DFT results

crystal  space group  functional  remark  result
MnPd2Cu3  Fddd  r²SCAN  -  total spin moment per formula unit 0.00 μB
Hg2Mn2S3Te  Pm  PBEsol  -  magnetic moment per formula unit 0.03 μB
UNiSb2  P4/nmm  r²SCAN  other calculations of this phase find no net moment  net magnetic moment 1.99 μB/formula unit
CeRh6Ge4  P-6m2  r²SCAN  -  total spin moment per formula unit 0.00 μB
Sc4Co7Si6  Im-3m  r²SCAN  -  magnetic moment 0.00 μB per formula unit
Pd2O(SO4)  I41/a  r2SCAN+rVV10  -  magnetic moment 0.00 μB per formula unit
TiN  P-6m2  HSE06  another spin order may be lower  total magnetic moment 0.93 μB per formula unit
SbSeS  P3m1  r²SCAN  -  net magnetic moment 0.00 μB per formula unit
RhGa3  Cmcm  PBE  -  magnetic moment 0.00 μB/formula unit
inverse Heusler Mn2NiAl  -  r²SCAN  -  magnetic moment 0.61 μB per formula unit
V3PdZn8  P4/mmm  r²SCAN  not the ground state  magnetic moment 4.80 μB per formula unit
Zr6Pd7Al16  Fm-3m  PBEsol  -  net moment per formula unit 0.00 μB
Fr2PuO4  I4/mmm  r²SCAN  -  magnetic moment 0.00 μB per formula unit
Re2S3Te  P3m1  LDA  -  net moment per formula unit 0.00 μB
SnNbS2  P63/mmc  r2SCAN+rVV10  -  net moment 0.00 μB/formula unit
U3VSb5  P63/mcm  r2SCAN+rVV10  -  net magnetic moment 9.94 μB/formula unit
Ba5Al12SnO24  P3  r²SCAN  -  total spin moment per formula unit 0.00 μB
VO2  P-3m1  LDA  another spin order may be lower  net magnetic moment 1.00 μB per formula unit
RuPdAs6  Pn-3  r2SCAN+rVV10  -  magnetic moment 0.00 μB/formula unit
MnCu  P4/mmm  HISS  -  net magnetic moment per formula unit 0.00 μB
Ti2NiOs  Fm-3m  r²SCAN  -  net moment 0.00 μB/formula unit
KSn2I5  Ima2  r2SCAN+rVV10  -  net moment per formula unit 0.00 μB
Sc5N4  R-3m  PBEsol  -  magnetic moment per formula unit 0.00 μB
ErGa  Cmcm  r2SCAN+rVV10  4f moments left out  total spin moment 0.23 μB/formula unit